V$_2$CS (R$\bar{3}$m) was studied in r2SCAN meta-GGA, where its interband ε2 (0.5 eV) equals 66, its interband ε2 (0.75 eV) equals 53, its interband ε2 (1 eV) equals 49, its interband ε2 (1.25 eV) equals 29, its interband ε2 (1.5 eV) equals 25 and its interband ε2 (2 eV) equals 17.

Pt$_2$PdIn (P4/mmm) was studied in r2SCAN meta-GGA, where its interband ε2 (3 eV) equals 13 and its interband ε2 (5 eV) equals 7.1.

Within r2SCAN meta-GGA, Hf5ZrC4 (C2/m) is found to have an interband ε2 (3 eV) of 10 and an interband ε2 (5 eV) of 7.6.

LaNi$_2$Pt (R$\bar{3}$m) was studied in r2SCAN meta-GGA, where its interband ε2 (0.5 eV) equals 33, its interband ε2 (0.75 eV) equals 24, its interband ε2 (1 eV) equals 29, its interband ε2 (1.25 eV) equals 21, its interband ε2 (1.5 eV) equals 14 and its interband ε2 (2 eV) equals 17.